BaSrCu2Se2F2 (P4mm) | r2SCAN meta-GGA | heat capacity at 50 K and constant volume 77.6 J/(mol K) | heat capacity at 100 K and constant volume 139.2 J/(mol K) | heat capacity at 200 K and constant volume 179.2 J/(mol K) | heat capacity at 298 K and constant volume 189.6 J/(mol K) | heat capacity at 600 K and constant volume 196.8 J/(mol K) | heat capacity at 1000 K and constant volume 198.4 J/(mol K)
Cr5Ge3C (P6_3/mcm, no. 193) | r2SCAN meta-GGA | E above hull 61 meV atom⁻¹ | E_coh per atom 4.04 eV/atom | N(E_F) 0.60 per eV per atom | unrenormalized Sommerfeld coefficient γ_0 12.60 mJ/(mol K²) | D_calc 6.94 g/cm3
Nb3N (R-3c, no. 167) | PBEsol+DMFT | electronic specific-heat coefficient γ 7.592 mJ/(mol K²)
SiSe2 (Cc) | PET-OMAD-S (machine-learned potential) | softest optical mode frequency at q = 0 (negative if unstable) 34.99 cm⁻¹ | coefficient of linear expansion at room temperature averaged over the three principal axes 15.15 ppm/K | mode-averaged Grüneisen parameter at room temperature 0.646 | C_p(300 K) 67.53 J/(mol K) | entropy at 298.15 K 102.24 J/(mol K) [experiment: SiSe2 (phase not stated): standard entropy = 94.2 J/(mol K) (298 K)]
Ru3Ir2Co (P-3m1), (10-10) surface, 4.6 Å film | PBEsol+DMFT | electronic specific-heat coefficient γ 50.268 mJ/(mol K²)
Ru4NiPd3P4 (P-43m, no. 215) | PBEsol+DMFT | electronic specific-heat coefficient γ 15.44 mJ/(mol K²)
MnHf15O32 (P1, no. 1) | a learned potential, harmonic, on a structure that the potential relaxed and DFT didn't | edge ratio ν_high/ν_low of the lowest-lying vibrational band gap predicted by an ML potential (1 for a gapless spectrum) 1 | E_ZP (ML potential) 70.3 meV atom⁻¹ | S_vib (298 K, MLIP) 878 J/(mol K)
Cu3ZnCr8Se16 (R3m, no. 160) | r2SCAN meta-GGA | heat capacity at 50 K and constant volume 182 J/(mol K) | heat capacity at 100 K and constant volume 431 J/(mol K) | heat capacity at 200 K and constant volume 608 J/(mol K) | heat capacity at 298 K and constant volume 655 J/(mol K) | heat capacity at 600 K and constant volume 686 J/(mol K) | heat capacity at 1000 K and constant volume 694 J/(mol K)
Cu10Sn3-based alloy with site fractions of 10/20 Pt on the Cu sublattice and 2/6 Ga on the Sn sublattice | r2SCAN meta-GGA (remark: it fails the test of stability) | relative volume change upon formation from the pure elements -6.91 % | formation energy -0.3039 eV/atom | energy with respect to the most stable combination of other phases 0.0968 eV/atom
Ba2SnS3F2 (Pnma, no. 62) | r2SCAN meta-GGA | heat capacity at 50 K and constant volume 60.0 J/(mol K) | heat capacity at 100 K and constant volume 121.6 J/(mol K) | heat capacity at 200 K and constant volume 170.4 J/(mol K) | heat capacity at 298 K and constant volume 184.8 J/(mol K) | heat capacity at 600 K and constant volume 196.0 J/(mol K) | heat capacity at 1000 K and constant volume 198.4 J/(mol K)
LiV4Ru5 (P4/mmm, no. 123) | r2SCAN meta-GGA | E above hull 37 meV atom⁻¹ | E_coh per atom 5.45 eV/atom | N(E_F) 0.64 per eV per atom | unrenormalized Sommerfeld coefficient γ_0 15.1 mJ/(mol K²) | D_calc 9.05 g/cm3
chromous hydrazine sulfate (Cr(N2H5)2(SO4)2) (P-1, no. 2) | r²SCAN+rVV10 | vibrational entropy S_vib at T = 50 K 22 J/(mol K) | vibrational entropy S_vib at T = 100 K 80 J/(mol K) | vibrational entropy S_vib at T = 200 K 192 J/(mol K) | vibrational entropy S_vib at T = 298 K 290 J/(mol K) | vibrational entropy S_vib at T = 600 K 530 J/(mol K) | vibrational entropy S_vib at T = 1000 K 762 J/(mol K)